First-principles data

## Gd₂B₃C₂ (Cmmm)
r²SCAN results
cell volume (14 atoms): 174.3 Å³

## SrP6 (Fddd)
r²SCAN results
volume of the conventional unit cell: 1176 Å³
number of atoms in the cell: 56

## La₃Li₃Sb₄ (I4̄3d)
r2SCAN+rVV10 results
unit cell volume (40 atoms): 1004 Å³

## InBNP (P3m1)
PBE results
unit cell volume: 56.49 Å³
number of atoms in the cell: 4